Computed values

VAu$_{4}$ in I4/m; PET-OMat-S (machine-learned potential) (remark: not the ground state); unit-cell volume (10 atoms) 171.3 Å³; volume per atom 17.13 Å³